Formula  Space group  Theory  Remark  Result
BaSrZn4AlSn3  I2_12_12_1, No. 24  r²SCAN  -  density 6.042 g/cm³; mean distance to the nearest neighbour 2.868 Å; lattice constant a 6.447 Å; lattice constant b 6.450 Å; lattice constant c 22.99 Å; mean distance from Ba to its 16 nearest neighbours 3.582 Å
CuGaGe2N4  I-4  r2SCAN+rVV10  -  density 6.29 g/cm³; energy above competing phases 54 meV/atom; cohesive energy 4.57 eV/atom
WSi2O7  C2, No. 5  r2SCAN+rVV10  -  density 4.61 g/cm³; energy above competing phases 14 meV/atom; cohesive energy 6.55 eV/atom
Ag4HfTe4  I-42m, No. 121  r²SCAN  -  density 6.80 g/cm³; energy above competing phases 29 meV/atom; cohesive energy 3.36 eV/atom
AgMo(PO4)F2  P2_1/c, No. 14  r2SCAN+rVV10  -  density 4.94 g/cm³; energy above competing phases 88 meV/atom; cohesive energy 4.95 eV/atom
ordered GaSb0.25As0.75  P-43m, No. 215  r2SCAN+rVV10  -  density 5.41 g/cm³; energy above competing phases 29 meV/atom; cohesive energy 3.36 eV/atom
In2SnTe  I-42d, No. 122  r²SCAN  -  density 5.40 g/cm³; cohesive energy 2.81 eV/atom
ordered Ga0.5Al1.5O3  Cm, No. 8  r²SCAN  -  density 4.26 g/cm³; energy above competing phases 17 meV/atom; cohesive energy 6.05 eV/atom
Sc2GaTiO6  P63/mmc  r2SCAN+U  -  density 3.65 g/cm³; energy above competing phases 266 meV/atom
HfZrON2  Ibca, No. 73  r²SCAN  -  density 8.11 g/cm³; energy above competing phases 11 meV/atom; cohesive energy 7.32 eV/atom
TiCuGeAs  P4/nmm  r²SCAN  -  density 7.09 g/cm³; energy above competing phases 72 meV/atom; cohesive energy 4.29 eV/atom; states at Fermi level 0.21 per eV per atom
Ru3Co5  Pmm2, No. 25  r²SCAN  -  density 10.41 g/cm³; mean distance to the nearest neighbour 2.475 Å; lattice constant a 2.637 Å; lattice constant b 4.126 Å; lattice constant c 8.767 Å; mean distance from Co to its 12 nearest neighbours 2.541 Å
amorphous Hf0.6Lu0.4O0.72N0.72  -  r2SCAN+rVV10  a learned potential made the glass  density 9.80 g/cm³
Ba2MnCu2  P-3m1  r2SCAN+rVV10  -  density 4.89 g/cm³; cohesive energy 3.20 eV/atom; states at Fermi level 0.642 per eV per atom
amorphous 36.1La2O3-31.3HfO2-23.1ZrO2-9.5SiO2 (mol%)  -  r2SCAN+rVV10  a learned potential made the glass  density 6.567 g/cm³; Young's modulus 92.792 GPa; mean coordination of the cations 6.460; mean bond length 2.314 Å; formation energy -3.698 eV/atom
RuRh3Co2  P3m1, No. 156  r²SCAN  -  density 11.25 g/cm³; mean distance to the nearest neighbour 2.574 Å; lattice constant a 2.652 Å; lattice constant c 12.79 Å; mean distance from the Rh site to its 12 nearest neighbours 2.668 Å